{"compound": "Sc2SnS4", "space_group": "C2/m", "method": "r²SCAN+rVV10", "magnetic moment [μB per atom]": 0.00}
{"compound": "Au2MgF8", "space_group": "P21/c", "system": "Li_Mg defect", "method": "r²SCAN with HSE06 band edges", "remark": "further charges may be stable", "charge-state transition level (0/-) referenced to the VBM [eV]": 1.69, "charge-state transition level (0/-) under the CBM [eV]": 2.49}
{"compound": "ScAgBaSe3", "space_group": "P21/m", "system": "Ba_Sc defect", "method": "r²SCAN+rVV10 with HSE06 band edges", "charge-state transition level (0/-) referenced to the VBM [eV]": 0.03, "charge-state transition level (0/-) under the CBM [eV]": 1.39}
{"compound": "CuAu-ordered AlCuSe2", "space_group": "P-4m2", "method": "r²SCAN+rVV10 and r²SCAN", "maximum squared thickness-shear coupling factor [%]": 0.1, "maximum effective transverse piezoelectric coefficient e31,f [C/m2]": 0.03, "maximum harvesting FOM (e31,f)²/(ε_0ε_r) [GPa]": 0.02}
{"compound": "RhSc3C4", "space_group": "C2/m", "method": "DFT-r2SCAN", "volume-normalised absorption cross-section of a small spherical particle in water over 400–700 nm [μm²/μm³]": 14, "volume-normalised absorption cross-section of a small spherical particle in water over 700–1350 nm [μm²/μm³]": 5.8}
{"compound": "Bi2Ti6N", "space_group": "P-3m1", "method": "DFT-r2SCAN", "magnitude of e²qQ/h at the Bi site [MHz]": 42.9, "maximum bismuth nuclear quadrupole resonance (NQR) frequency [MHz]": 7.15, "principal EFG component Vzz at the N site [×10²¹ V/m²]": -0.64, "N quadrupolar asymmetry parameter ηQ": 0.09, "magnitude of e²qQ/h at the N site [MHz]": 0.318, "maximum nitrogen nuclear quadrupole resonance (NQR) frequency [MHz]": 0.246}
{"compound": "CdMg5O6", "space_group": "P-6m2", "system": "on the lattice of Mg5ZnO6", "method": "TASK", "calculated direct band gap [eV]": 3.282}
{"compound": "ScLaO", "space_group": "P4/nmm", "method": "DFT-r2SCAN", "bulk modulus B [GPa]": 54}